Computed values

MnGeS3 (space group No. 5) / r2SCAN+rVV10 / maximum local magnetic moment 4.28 μ_B / magnetization 0.00 T / energy of the lowest non-ferromagnetic order relative to the ferromagnetic state -83 meV per magnetic atom
Ni4Co3LiH2 (space group No. 164) / r2SCAN (remark: the magnetic order is undecided) / maximum local magnetic moment 2.02 μ_B / magnetization 0.97 T / Fermi-level spin polarization magnitude 64 % / energy of the lowest non-ferromagnetic order relative to the ferromagnetic state 0.0 meV per magnetic atom
Mo6Mg2GdNaO16 (space group No. 156) / r2SCAN+U (remark: the magnetic order is undecided) / maximum local magnetic moment 6.83 μ_B / magnetization 0.27 T / energy of the lowest non-ferromagnetic order relative to the ferromagnetic state 0.0 meV per magnetic atom
CsSrMnCrN4 (space group P21/m) / r2SCAN / maximum local magnetic moment 1.48 μ_B / magnetization 0.00 T / energy of the lowest non-ferromagnetic order relative to the ferromagnetic state -81 meV per magnetic atom
AlGaScFeN4 (space group No. 8) / r2SCAN / maximum local magnetic moment 3.22 μ_B / magnetization 0.00 T / energy of the lowest non-ferromagnetic order relative to the ferromagnetic state -501 meV per magnetic atom
AlGa4Fe (space group No. 140) / r2SCAN / maximum local magnetic moment 1.74 μ_B / magnetization 0.21 T / Fermi-level spin polarization magnitude 34 % / energy of the lowest non-ferromagnetic order relative to the ferromagnetic state 48 meV per magnetic atom
awaruite (Ni3Fe) / r2SCAN / maximum local magnetic moment 3.19 μ_B / magnetization 1.43 T / Fermi-level spin polarization magnitude 58 % / energy of the lowest non-ferromagnetic order relative to the ferromagnetic state 101 meV per magnetic atom; vs measured: ordered moment 2.99 μB (Cu3Au type, for Fe, ordered state), saturation magnetisation 1.265 T (300 K)
CoMn (space group No. 166) / r2SCAN (remark: the magnetic order is undecided) / maximum local magnetic moment 3.37 μ_B / magnetization 0.00 T / Fermi-level spin polarization magnitude 0.00 % / energy of the lowest non-ferromagnetic order relative to the ferromagnetic state -4 meV per magnetic atom